With DFT (r2SCAN), we obtain for intermetallic Ti2IrPt5 (space group Pbam, #55) a Ti 3d PDOS at EF (states/eV/Ti atom) of 0.24, an Ir 5d PDOS at EF (states/eV/Ir atom) of 0.65 and a Pt 5d PDOS at EF (states/eV/Pt atom) of 0.45.
With DFT (r2SCAN), we obtain for Ge3Ir4La2Sb (space group P-4m2, #115) a La 5d PDOS at EF (states/eV/La atom) of 0.48, a La 4f PDOS at EF (states/eV/La atom) of 0.056, an Ir 5d PDOS at EF (states/eV/Ir atom) of 0.28, a Ge 4s PDOS at EF (states/eV/Ge atom) of 0.032, a Ge 4p PDOS at EF (states/eV/Ge atom) of 0.25 and a Sb 5s PDOS at EF (states/eV/Sb atom) of 0.022.
With DFT (r2SCAN), we obtain for intermetallic Fe3Rh2Ir6 (space group P-1, #2) a Fe 3d PDOS at EF (states/eV/Fe atom) of 0.60, a Rh 4d PDOS at EF (states/eV/Rh atom) of 0.77 and an Ir 5d PDOS at EF (states/eV/Ir atom) of 0.76.
With DFT (r2SCAN), we obtain for Sc4GeSiN2 (space group P-6m2) a Sc 3d PDOS at EF (states/eV/Sc atom) of 0.41, a Ge 4s PDOS at EF (states/eV/Ge atom) of 0.011, a Ge 4p PDOS at EF (states/eV/Ge atom) of 0.17, a Si 3p PDOS at EF (states/eV/Si atom) of 0.17 and a N 2p PDOS at EF (states/eV/N atom) of 0.015.